Simulation summary

CsNa2TiBr6 [P1] was studied in r2SCAN+U+rVV10 shifted to the HSE06 gap, where its refractive index for 589 nm light polarised at an angle of 25° to the b-axis equals 1.83, its n(589 nm) at 21° from the a axis equals 1.84 and its RI at 589 nm (13° from the c axis) equals 1.86.
Within r2SCAN shifted to the HSE06 gap, TlPO3 [P21/c, monoclinic] is found to have a refractive index along the b axis at 589 nm of 1.82, a RI at 589 nm (51° from the c axis) of 1.84 and a n(589 nm) at 30° from the a axis of 1.88.
RbTlGa2Br8 [R-3, rhombohedral] was studied in r2SCAN+rVV10 shifted to the HSE06 gap, where its refractive index for 589 nm light polarised normal to the c axis equals 1.91 and its refractive index at 589 nm for light polarized along c equals 1.89.
IrSbS [Pbca] was studied in r2SCAN shifted to the HSE06 gap, where its index of refraction for a-polarized light (589 nm) equals 4.20, its refractive index along the b axis at 589 nm equals 4.10 and its refractive index at 589 nm for light polarized along c equals 4.10.
Within r2SCAN shifted to the HSE06 gap, CaNbVO6 [P-31c, trigonal] is found to have a refractive index for 589 nm light polarised normal to the c axis of 2.47 and a refractive index at 589 nm for light polarized along c of 2.19.
Within r2SCAN+U shifted to the HSE06 gap, ZnMn3O7 [R-3, rhombohedral] is found to have a refractive index for 589 nm light polarised normal to the c axis of 2.60 and a refractive index at 589 nm for light polarized along c of 2.23.
NaAg5F6 [C2/m, monoclinic] was studied in r2SCAN shifted to the HSE06 gap, where its RI at 589 nm (46° from the c axis) equals 1.91, its n(589 nm) at 30° from the a axis equals 1.91 and its refractive index along the b axis at 589 nm equals 1.93.
Within r2SCAN shifted to the HSE06 gap, BaAg2TiS4 [I222, orthorhombic] is found to have an index of refraction for a-polarized light (589 nm) of 2.87, a refractive index along the b axis at 589 nm of 3.00 and a refractive index at 589 nm for light polarized along c of 2.63.
AcPdIrO6 [P-31c] was studied in r2SCAN shifted to the HSE06 gap, where its refractive index for 589 nm light polarised normal to the c axis equals 3.63 and its refractive index at 589 nm for light polarized along c equals 4.33.
SnNb(PO4)3 [R3c, rhombohedral] was studied in r2SCAN shifted to the HSE06 gap, where its refractive index for 589 nm light polarised normal to the c axis equals 1.74 and its refractive index at 589 nm for light polarized along c equals 1.73.
TlErP2Se6 [P21, monoclinic] was studied in r2SCAN+rVV10 shifted to the HSE06 gap, where its n(589 nm) at 15° from the a axis equals 3.04, its refractive index along the b axis at 589 nm equals 3.05 and its RI at 589 nm (16° from the c axis) equals 3.14.
Within r2SCAN shifted to the HSE06 gap, Ba3Al10GeO20 [C2/m, monoclinic] is found to have a refractive index along the b axis at 589 nm of 1.71, a n(589 nm) at 8° from the a axis of 1.71 and a refractive index at 589 nm for light polarized nearly perpendicular to the ab plane of 1.73.
AgBiOSe [P4/nmm] was studied in r2SCAN shifted to the HSE06 gap, where its refractive index for 589 nm light polarised normal to the c axis equals 3.95 and its refractive index at 589 nm for light polarized along c equals 3.68.
Within r2SCAN+rVV10 shifted to the HSE06 gap, C8H6AgF6N4P [Fdd2, orthorhombic] is found to have an index of refraction for a-polarized light (589 nm) of 1.83, a refractive index along the b axis at 589 nm of 1.83 and a refractive index at 589 nm for light polarized along c of 1.57.
Within r2SCAN+rVV10 shifted to the HSE06 gap, Cd2SbCl [I-42d, tetragonal] is found to have a refractive index for 589 nm light polarised normal to the c axis of 2.89 and a refractive index at 589 nm for light polarized along c of 3.28.
Within r2SCAN+rVV10 shifted to the HSE06 gap, BaAg2GeSe2S2 [C2, monoclinic] is found to have a refractive index at 589 nm normal to the bc plane of 2.60, a refractive index along the b axis at 589 nm of 2.81 and a refractive index at 589 nm for light polarized along c of 2.82.
Within r2SCAN+rVV10 shifted to the HSE06 gap, TaOF3 [Cmcm, orthorhombic] is found to have an index of refraction for a-polarized light (589 nm) of 1.74, a refractive index along the b axis at 589 nm of 1.76 and a refractive index at 589 nm for light polarized along c of 1.86.
Within r2SCAN shifted to the HSE06 gap, Ba3Ir2H12 [P-3m1, trigonal] is found to have a refractive index for 589 nm light polarised normal to the c axis of 2.05 and a refractive index at 589 nm for light polarized along c of 2.04.
YMgInS4 [Imma, orthorhombic] was studied in r2SCAN shifted to the HSE06 gap, where its index of refraction for a-polarized light (589 nm) equals 2.48, its refractive index along the b axis at 589 nm equals 2.52 and its refractive index at 589 nm for light polarized along c equals 2.47.
Th2N2Po [I4/mmm] was studied in r2SCAN shifted to the HSE06 gap + SOC, where its refractive index for 589 nm light polarised normal to the c axis equals 3.66 and its refractive index at 589 nm for light polarized along c equals 3.26.
Within r2SCAN+rVV10 shifted to the HSE06 gap, BaAu2SnSe4 [I222, orthorhombic] is found to have an index of refraction for a-polarized light (589 nm) of 3.37, a refractive index along the b axis at 589 nm of 3.41 and a refractive index at 589 nm for light polarized along c of 2.95.
Within r2SCAN shifted to the HSE06 gap, K2SrPbF8 [P2/m] is found to have a RI at 589 nm (38° from the c axis) of 1.51, a n(589 nm) at 42° from the a axis of 1.54 and a refractive index along the b axis at 589 nm of 1.54.
BaPdTe [P-6m2] was studied in r2SCAN+rVV10 shifted to the HSE06 gap, where its refractive index for 589 nm light polarised normal to the c axis equals 3.95 and its refractive index at 589 nm for light polarized along c equals 3.30.
Within r2SCAN shifted to the HSE06 gap, Na3Mg2NpS6 [C2/m, monoclinic] is found to have a refractive index n for 589 nm light polarised normal to (001) of 2.32, a refractive index along the b axis at 589 nm of 2.55 and an index of refraction for a-polarized light (589 nm) of 2.57.
Within r2SCAN shifted to the HSE06 gap, Gd2NF3 [C2/m, monoclinic] is found to have a n(589 nm) at 33° from the a axis of 1.90, a RI at 589 nm (43° from the c axis) of 1.95 and a refractive index along the b axis at 589 nm of 1.98.
Within r2SCAN+U shifted to the HSE06 gap, Hg2CrPaO6 [R-3, rhombohedral] is found to have a refractive index for 589 nm light polarised normal to the c axis of 2.46 and a refractive index at 589 nm for light polarized along c of 2.31.
Within r2SCAN shifted to the HSE06 gap, Cu2GeTeS2 [Imm2, orthorhombic] is found to have an index of refraction for a-polarized light (589 nm) of 3.55, a refractive index along the b axis at 589 nm of 4.28 and a refractive index at 589 nm for light polarized along c of 3.82.
Within r2SCAN shifted to the HSE06 gap + SOC, NaAg2Bi3S6 [C2/m, monoclinic] is found to have a n(589 nm) at 11° from the a axis of 4.44, a refractive index along the b axis at 589 nm of 4.79 and a RI at 589 nm (23° from the c axis) of 4.72.
Within r2SCAN+rVV10 shifted to the HSE06 gap, FrHBrCl [Pm, monoclinic] is found to have a RI at 589 nm (34° from the c axis) of 1.56, a refractive index along the b axis at 589 nm of 1.58 and a n(589 nm) at 47° from the a axis of 1.75.
Within r2SCAN shifted to the HSE06 gap, Sr2PtO3 [Immm, orthorhombic] is found to have an index of refraction for a-polarized light (589 nm) of 2.22, a refractive index along the b axis at 589 nm of 2.24 and a refractive index at 589 nm for light polarized along c of 2.24.
RbBiMnSe3 [P21/m, monoclinic] was studied in r2SCAN+rVV10 shifted to the HSE06 gap, where its RI at 589 nm (26° from the c axis) equals 2.61, its n(589 nm) at 42° from the a axis equals 3.01 and its refractive index along the b axis at 589 nm equals 3.05.
Within r2SCAN shifted to the HSE06 gap, PbSnV2O8 [C2/m] is found to have a refractive index along the b axis at 589 nm of 2.05, a n(589 nm) at 14° from the a axis of 2.05 and a RI at 589 nm (13° from the c axis) of 2.18.